We ran PBE0 on F24 In7 Li1 Si4 in P4̄3m and found that its total spin moment is 0.00 μB per formula unit.

We ran r²SCAN on La6 Mg1 Zn5 in Immm and found that its total spin moment is 0.00 μB per formula unit.

We ran r2SCAN+U on F6 Ni2 Zn1 in P4₂/mnm and found that its total spin moment is 0.00 μB per formula unit.

When Cr3 K1 S5 in C2/m is calculated with r²SCAN, the total spin moment is 0.00 μB per formula unit.

When MnTiF6 in Fm-3m is calculated with SOGGA (remark: other calculations of this phase find no net moment), the total spin moment is 5.00 μB per formula unit.

When chalcanthite (CuSO₄·5H₂O) is calculated with optB86b-vdW, the total spin moment is 1.00 μB per formula unit.

We ran GGA-PBEsol on thorium oxytelluride in P4/nmm and found that its total spin moment is 0.00 μB per formula unit.

We ran r²SCAN on B4 C2 Ca1 Th1 in R3̄m and found that its total spin moment is 0.00 μB per formula unit.

When Cr2 Si2 Y1 in I4/mmm is calculated with r²SCAN, the total spin moment is 0.00 μB per formula unit.

We ran r²SCAN on B2 Cr3 in P4/mbm and found that its total spin moment is 0.33 μB per formula unit.

When BaCaS2 in Pnma is calculated with r²SCAN, the total spin moment is 0.00 μB per formula unit.

We ran r²SCAN on BaMg2In2N4 in P-3m1 and found that its total spin moment is 0.00 μB per formula unit.

When Co1 Ge1 Ir1 Sc1 in F4̄3m is calculated with optB88-vdW (remark: another spin order may be lower), the total spin moment is 1.01 μB per formula unit.

When In5 Ir2 Ti4 in P2/m is calculated with r²SCAN, the total spin moment is 0.00 μB per formula unit.

We ran GGA-PBEsol on B1 Ni1 Rh2 Ti1 in P4/mmm (remark: another spin order may be lower) and found that its total spin moment is 0.58 μB per formula unit.

We ran r²SCAN on Y5Ir2Bi in I4/mcm and found that its total spin moment is 0.00 μB per formula unit.

When Cu1 F2 H2 Ni1 O2 in Fdd2 is calculated with r²SCAN, the total spin moment is 0.00 μB per formula unit.

When HfTe3 in P21/m is calculated with optB86b-vdW, the total spin moment is 0.00 μB per formula unit.

We ran r2SCAN+U on Cs3 F7 W1 in P4/mbm and found that its total spin moment is 2.00 μB per formula unit.

We ran r²SCAN on FeCo4Ge in C2/m and found that its total spin moment is 9.7 μB per formula unit.

We ran r2SCAN+rVV10 on Br3 In1 Sn1 in R3c and found that its total spin moment is 0.00 μB per formula unit.

We ran GGA-PBE on Sr2CuTeO6 in I4/m and found that its total spin moment is 1.0 μB per formula unit.

When Ni3 Zn1 in Pm3̄m is calculated with DFT-LDA, the total spin moment is 1.16 μB per formula unit.

When Ge1 Ho1 Rh6 Si3 in P6̄m2 is calculated with r²SCAN (remark: 4f moments left out), the total spin moment is 0.00 μB per formula unit.